Calculated properties

formula, symmetry, functional, result
Zr4CTe5, "C2/m, No. 12", r²SCAN+rVV10, electric field gradient V_zz at C -1.09 ×10²¹ V/m²; C-site field-gradient asymmetry parameter 0.11
Fe5Co, "C2/m, No. 12", DFT-r2SCAN, electric field gradient V_zz at Co 0.90 ×10²¹ V/m²; Co-site field-gradient asymmetry parameter 0.59; magnitude of the Co quadrupole coupling constant 9.15 MHz; maximum cobalt nuclear quadrupole resonance (NQR) frequency 1.89 MHz
CaPdBi2, P4/nmm, r²SCAN+rVV10, electric field gradient V_zz at Ca -0.80 ×10²¹ V/m²; Ca-site field-gradient asymmetry parameter 0.00; magnitude of the Ca quadrupole coupling constant 0.785 MHz; maximum calcium nuclear quadrupole resonance (NQR) frequency 0.168 MHz; electric field gradient V_zz at Pd 3.20 ×10²¹ V/m²; Pd-site field-gradient asymmetry parameter 0.00
BiNb3(PO4)6, "R3, No. 146", DFT-r2SCAN, electric field gradient V_zz at Bi 1.83 ×10²¹ V/m²; Bi-site field-gradient asymmetry parameter 0.00; magnitude of the Bi quadrupole coupling constant 18.6 MHz; maximum bismuth nuclear quadrupole resonance (NQR) frequency 3.11 MHz